Se2S (space group C2) was studied in r²SCAN + spin-orbit coupling, where its undoped Seebeck coefficient along the best-conducting direction at 900 K equals 58 uV/K, its zero-doping Seebeck coefficient at 900 K in the second most conductive principal direction equals 92 uV/K and its undoped Seebeck coefficient along the third-best conducting direction at 900 K equals 301 uV/K.

GaIrRuTi (space group F-43m) was studied in HSE06 + spin-orbit coupling, where its intrinsic S at 300 K equals 288 uV/K, its intrinsic S at 600 K equals 158 uV/K and its intrinsic S at 900 K equals 133 uV/K.

Within HSE06 + spin-orbit coupling, HgAg2SiS4 (space group Pmn21) is found to have an intrinsic S at 900 K of -634 uV/K.

Cd2HgTe3 (space group Cmc21) was studied in HSE06 + spin-orbit coupling, where its thermopower S (undoped, a direction, 600 K) equals -482 uV/K, its thermopower S (undoped, a direction, 900 K) equals -319 uV/K, its intrinsic b-axis thermopower at 600 K equals -483 uV/K, its intrinsic b-axis thermopower at 900 K equals -320 uV/K, its intrinsic c-axis thermopower at 600 K equals -543 uV/K and its intrinsic c-axis thermopower at 900 K equals -355 uV/K.

tantalum phosphide (space group I41md) was studied in r²SCAN + spin-orbit coupling (remark: The undoped crystal's own electrons and holes change the coefficient by 10 μV/K or more up to 10²⁰ per cm³ at 300 K, up to 10²⁰ at 600 K and up to 10²¹ at 900 K, and the second set's often at heavier doping and lower temperature too. Those values, of which some even have their sign reversed, hang on the overlap, and on giving electrons and holes the same relaxation time. r2SCAN can close a real gap. HSE06 gives these bands no gap), where its intrinsic S at 300 K equals -12 uV/K, its intrinsic S at 600 K equals -20 uV/K and its intrinsic S at 900 K equals -22 uV/K.

BeZnSn2As4 (space group I-4) was studied in HSE06 + spin-orbit coupling, where its intrinsic S at 600 K equals -364 uV/K and its intrinsic S at 900 K equals -190 uV/K.

Cd4Te3Se (space group P-43m) was studied in r²SCAN + spin-orbit coupling (remark: The undoped crystal's own electrons and holes change the coefficient by 10 μV/K or more up to 10¹⁸ per cm³ at 900 K, and the second set's often at heavier doping and lower temperature too. Those values hang on the gap, and on giving electrons and holes the same relaxation time. r2SCAN usually makes a gap too narrow. HSE06 gives these bands a gap of 1.17 eV), where its intrinsic S at 600 K equals -498 uV/K and its intrinsic S at 900 K equals -329 uV/K.

Within HSE06 + spin-orbit coupling, In2AuAgO4 (space group P-6m2) is found to have an intrinsic S at 600 K of -122 uV/K and an intrinsic S at 900 K of -84 uV/K.

Within HSE06 + spin-orbit coupling, AuAsSe (space group Pca21) is found to have a thermopower S (undoped, a direction, 600 K) of 156 uV/K, a thermopower S (undoped, a direction, 900 K) of 160 uV/K, an intrinsic b-axis thermopower at 600 K of -182 uV/K, an intrinsic b-axis thermopower at 900 K of -192 uV/K, an intrinsic c-axis thermopower at 600 K of -313 uV/K and an intrinsic c-axis thermopower at 900 K of -210 uV/K.

Ba3Si2P4 (space group C2/c) was studied in r²SCAN + spin-orbit coupling (remark: The undoped crystal's own electrons and holes change the coefficient by 10 μV/K or more up to 10¹⁹ per cm³ at 900 K, and the second set's often at heavier doping and lower temperature too. Those values, of which some even have their sign reversed, hang on the gap, and on giving electrons and holes the same relaxation time. r2SCAN usually makes a gap too narrow. HSE06 gives these bands a gap of 1.24 eV), where its undoped Seebeck coefficient along the best-conducting direction at 600 K equals -643 uV/K, its undoped Seebeck coefficient along the best-conducting direction at 900 K equals -474 uV/K, its zero-doping Seebeck coefficient at 600 K in the second most conductive principal direction equals -416 uV/K, its zero-doping Seebeck coefficient at 900 K in the second most conductive principal direction equals -340 uV/K, its undoped Seebeck coefficient along the third-best conducting direction at 600 K equals -53 uV/K and its undoped Seebeck coefficient along the third-best conducting direction at 900 K equals -163 uV/K.

Within r²SCAN + spin-orbit coupling, RuP3 (space group P-1) (remark: The undoped crystal's own electrons and holes change the coefficient by 10 μV/K or more up to 10¹⁸ per cm³ at 900 K, and the second set's often at heavier doping and lower temperature too. Those values hang on the gap, and on giving electrons and holes the same relaxation time. r2SCAN usually makes a gap too narrow. HSE06 gives these bands a gap of 1.91 eV) is found to have an intrinsic S at 600 K of -443 uV/K and an intrinsic S at 900 K of -292 uV/K.

Within r²SCAN + spin-orbit coupling, AuCdSb (space group F-43m) (remark: The undoped crystal's own electrons and holes change the coefficient by 10 μV/K or more up to 10²¹ per cm³ at 300 K, up to 10²¹ at 600 K and up to 10²¹ at 900 K, and the second set's often at heavier doping and lower temperature too. Those values hang on the overlap, and on giving electrons and holes the same relaxation time. r2SCAN can close a real gap. HSE06 gives these bands no gap) is found to have an intrinsic S at 300 K of 2 uV/K, an intrinsic S at 600 K of 2 uV/K and an intrinsic S at 900 K of 2 uV/K.